Calculated properties

PBEsol gives rhombohedral Al₇AsSb₆ (R3m) a conventional cell volume (hexagonal axes, Z = 3) of 1186 Å³ and a volume per atom of 28.25 Å³.